Computed values

We ran Boltzmann equation in PET-MAD, on a structure that the potential relaxed and DFT didn't on Na₂LiP₇ in #2 (temperature: 300) and found that its mean lattice thermal conductivity κL at 300 K (BTE, machine learning potential) is 0.69 W/m·K, its MLIP-BTE lattice thermal conductivity κL in the best-conducting direction at 300 K is 0.92 W/m·K, its LTC in the most thermally resistive direction at 300 K from the phonon Boltzmann equation with MLIP force constants is 0.49 W/m·K, its ratio of largest to smallest principal lattice thermal conductivity at 300 K from the phonon Boltzmann equation with a machine-learnt potential is 1.86, its isotropic average of κl at 300 K in the absence of isotopic disorder (MLFF-based Boltzmann transport calculation) is 0.69 W/m·K and its average phonon broadening relative to mode frequency at 300 K from the BTE with a machine-learning force field is 5.80 %.
When BaSrSnO₄ in #36 is calculated with PBEsol, the mean atomic volume is 15.6 A^3/atom.
We ran r2SCAN on V2TiGa2 in P4/mbm and found that its mean atomic volume is 14.7 A^3/atom.
When Pd₂AgZn in #225 (P = 16 GPa) is calculated with rSCAN, the mean atomic volume is 13.8 A^3/atom.